Computed values

| compound | symmetry | functional | Curie–Weiss temperature [K] |
|---|---|---|---|
| triclinic NbP$_{2}$S$_{6}$ | P1 | r2SCAN+rVV10 | 11 |